Simulation summary

tetragonal beryllium monosulfide (P42/mnm) by HSE06 hybrid DFT -> theoretical Eg 4.29 eV [measured: BeS (F-43m): band gap 5.5 eV]
rhombohedral Zn4HgSTe4 (R3m), +1% uniaxial deformation along [1-100], cell otherwise fixed by HSE06 hybrid DFT -> theoretical Eg 0.68 eV
rhombohedral HfCdN2 (R-3m), -0.8% (0001) biaxial strain by HSE06 hybrid DFT -> theoretical Eg 2.88 eV
H2S·2HF (P1) by r²SCAN+rVV10 -> theoretical Eg 5.41 eV